formula; symmetry; system; method; result; measured
PtPd3P; C2/m; Ir dopant on a Pt site (IrPt), 1 out of 6; MACE-MPA-0 (machine-learned potential); ΔE_sub 0.55 eV; -
Al(OH)2Br·2H2O; C2/c; -; r2SCAN+rVV10; K 23 GPa; -
Li3GaN2; Ia-3; -1% biaxial strain in the (110) plane; DD-RSH-CAM+SOC; theoretical band gap 4.54 eV; unstrained Li3GaN2 (Ia-3): optical gap 4.15 eV (optical absorbance)
Sc4SnBiN2; P-6m2; (11-20) surface, 5.0 Å film; HSE06; work function 3.42 eV; -
Ti2VZnC; P4/mmm; -; r²SCAN; D(E_F) 0.59 per eV per atom; -
LiBi3S5; C2/m; -; r²SCAN; theoretical band gap 1.52 eV; -
MnGa2F6; C2/c; (010) surface, ending in 2 F over 2 F; r2SCAN+U; "occupied surface-state energy referenced to the valence band top 0.18 eV; direction-averaged surface stress (tensile positive) 0.4 N/m"; -
Bi3TaO7; P-1; W dopant on a Ta site (WTa), at (0, 0, 0.5) on the 1b Wyckoff position; DD-RSH-CAM; "(+1/0) donor level above the valence band 2.84 eV; (+1/0) donor level below the conduction band 1.46 eV"; -
K4GeO4; P-1; at 300 K; r²SCAN; "cubic-to-harmonic force ratio in percent at classical thermal displacements 20; Γ_4ph as a percentage of Γ_total for heat-carrying phonons 17; wave-like tunneling share of κ_L in percent 38"; -
Hg2PoTe; P4/mmm; +1% uniaxial strain along [110]; r²SCAN; lowest zone-centre optic mode frequency (negative when imaginary) 18.82 1/cm; -
Ca2TiO4; I4/mmm; -; PBEsol; "G_VRH 87.12 GPa; VRH Young's modulus 219.5 GPa; C11 292.5 GPa; C12 63.66 GPa; C13 93.69 GPa"; -
C6H4Ag2N4; P21/c; holes; r2SCAN + spin-orbit coupling; "thermopower S with 1e+18 carriers/cm³ at 900 K 814 μV/K; thermopower S with 1e+19 carriers/cm³ at 900 K 616 μV/K; thermopower S with 1e+20 carriers/cm³ at 900 K 418 μV/K; thermopower S with 1e+21 carriers/cm³ at 900 K 229 μV/K"; -